First-principles data

| Compound | Symmetry | System | Functional | Remark | Result | experimental value |
|---|---|---|---|---|---|---|
| Cu2Au7Ga2 | C2/m, monoclinic | - | DFT-r2SCAN | - | R(450 nm) 57 %; R(550 nm) 67 %; R(633 nm) 77 %; R(650 nm) 78 % | - |
| Pd8Sn2As | P4/mmm, tetragonal | - | DFT-r2SCAN | - | theoretical electronic band gap 0.00 eV | - |
| GaAlCr2O6 | R3 | - | r2SCAN+U | - | n-type DOS effective mass 3.7 m0; 300 K effective density of conduction-band states N_C 1.8e+20 cm^-3; splitting between the lowest CB and the next like-spin CB 0.33 eV; exchange splitting between the conduction band minima of the two spin channels 0.77 eV; effective mass (holes) 3.8 m0; hole density-of-states effective mass 7.3 m0 | - |
| SnAu2SbBi2 | Cm, monoclinic | under 3 GPa | DFT-PBEsol | - | volume 25.8 Å³/atom | - |
| Ca7Sb3O2 | I4/mmm | - | DFT-r2SCAN | - | DOS at the Fermi level 0.30 per eV per atom | - |
| In3Te4 | R-3m, rhombohedral | ε_biax = +1% in the (0001) plane | rVV10 | - | volume 32.6 Å³/atom | - |
| K2Cu3Ge5O14 | P-1, triclinic | - | DFT-r2SCAN | - | net magnetic moment μ 0.00 Bohr magnetons per atom | - |
| Hf2N2Te | P-3m1 | (0001) surface | DFT-r2SCAN | - | surface energy σ 0.63 J m⁻² | - |
| BaCaMgTe3 | R3m | - | DFT-r2SCAN | - | ΔH_f -1.59 eV/atom | - |
| Hf5Ge3P | P63/mcm | - | DFT-r2SCAN | - | electric field gradient V_zz at Ge 6.97 ×10²¹ V/m²; EFG asymmetry parameter η at the Ge site 0.58; magnitude of the Ge quadrupole coupling constant 33.1 MHz; highest Ge NQR frequency 5.36 MHz; electric field gradient V_zz at P 3.99 ×10²¹ V/m²; EFG asymmetry parameter η at the P site 0.00 | - |
| Cu3ZnF7 | R3m, rhombohedral | - | DFT-r2SCAN | - | Zn–F nearest-neighbor distance 1.86 angstrom; Cu–F nearest-neighbor distance 1.92 angstrom | - |
| K3Sr2US6 | C2/m, monoclinic | - | r2SCAN+rVV10 | - | modulus of elasticity in shear 23.6 GPa; Young modulus 58.8 GPa; Poisson ratio 0.25; mass density 3.61 g/cc; inverse volume compressibility 38.2 GPa; A_U 0.43 | - |
| Cu2Al3 | P-3m1, trigonal | - | DFT-r2SCAN | - | mean on-site force constant Φ_ii of Cu 112 N/m; mean on-site force constant Φ_ii of Al 118 N/m | - |
| BaZrO3 | R-3c | Zr vacancy, in the growth that favours it most | r2SCAN with HSE06 band edges | - | formation energy (E_F = E_g/2) 2.28 eV | - |
| Sr2Rh2O7 | Fd-3m, cubic | - | DFT-HSE06 | - | theoretical band gap in one spin channel 2.61 eV | - |
| K2RhNp3O12 | P1, triclinic | - | r2SCAN+U | - | energy above hull (E_hull) 99 meV per atom; mass density 5.67 g/cc | - |
| BaMg3Pb2 | C2/m | - | DFT-r2SCAN | - | electric field gradient V_zz at Ba 3.50 ×10²¹ V/m²; EFG asymmetry parameter η at the Ba site 0.53; magnitude of the Ba quadrupole coupling constant 20.0 MHz; highest Ba NQR frequency 10.5 MHz | - |
| Sc6Bi2SbTe3 | C2/m, monoclinic | ε_biax = -1.5% in the (001) plane | r2SCAN+SOC | - | volume 25.7 Å³/atom | - |
| YScMgAg | F-43m, cubic | - | DFT-r2SCAN | - | R(450 nm) 46 %; R(550 nm) 39 %; R(633 nm) 42 %; R(650 nm) 44 % | - |
| TiCu2Ga | F-43m, cubic | - | DFT-PBEsol | - | electrical resistivity at 300 K 25.1 μΩ-cm | - |
| Sc6NiRh2 | Fmmm | - | DFT-r2SCAN | - | electric field gradient V_zz at Ni 0.74 ×10²¹ V/m²; EFG asymmetry parameter η at the Ni site 0.36; magnitude of the Ni quadrupole coupling constant 2.90 MHz; highest Ni NQR frequency 1.48 MHz; electric field gradient V_zz at Rh -1.41 ×10²¹ V/m²; EFG asymmetry parameter η at the Rh site 0.51 | - |
| CaYC4 | Cmmm, orthorhombic | +3% uniaxial deformation along [001], cell otherwise fixed | DFT-r2SCAN | - | lowest zone-centre optic mode frequency (negative when imaginary) 98.49 1/cm | - |
| CaBiNiO5 | P21/c, monoclinic | - | r2SCAN+U | - | hole effective mass along b 5.6 m0; effective hole mass along a direction tilted 6° from the c axis 8.4 m0; effective mass of holes at 6° to the bc-plane normal 44 m0 | - |
| RaSn2Cl6 | C2/m | - | r2SCAN+rVV10 shifted to the HSE06 gap | - | energy at which direct absorption first reaches 1 per micrometre 4.02 eV; theoretical absorption threshold measured from the band-gap energy 0.06 eV; energy at which direct absorption first reaches 10 per micrometre 4.12 eV; optical absorption coefficient for vertical transitions at a wavelength of 589 nm 0.00 per μm; η_max of an ideal 0.5 μm thick solar cell (direct transitions only) 0.0 % | - |
| hexagonal BN(0001)/rhombohedral Sb2Te2Se(0001) interface | - | - | r2SCAN+rVV10 with HSE06 band edges | - | E_v(BN) - E_v(Sb2Te2Se) -1.71 eV; E_c(BN) - E_c(Sb2Te2Se) 3.60 eV | - |
| CaEu5Zn4Ga2 | I4/mmm, tetragonal | - | DFT-r2SCAN | - | net magnetic moment μ 2.96 Bohr magnetons per atom | - |
| Sc5MgCo4 | P4/mmm, tetragonal | (001) facet, Sc termination above Co | DFT-r2SCAN | - | vacuum work function 3.37 eV | - |
| Sr2La2Cr3MoO12 | C2/m, monoclinic | - | r2SCAN+U | - | hole effective mass along b 1.3 m0; m*_h (3° off [101]) 11 m0 | - |
| TaNiGa | P-6m2, hexagonal | - | MACE-MPA-0 (machine-learned potential) | - | ΔH_f -0.30 eV/atom | - |
| orthorhombic calcium zirconium oxide | Pnma, orthorhombic | - | vdW-DF3-opt2 | - | ΔH_f -3.55 eV/atom | formation enthalpy -1766.9 kJ/mol, or -3.6625 eV/atom (perovskite, 298.15 K) |
| MoWCoNi | P4/nmm | 1 + 1 superlattice | DFT-r2SCAN | doubtful | volume 13.1 Å³/atom | - |
| SrZnAsF | P4/nmm, tetragonal | - | DFT-r2SCAN | - | constant-volume specific heat (Cv, 298 K) 0.380 J/g·K | - |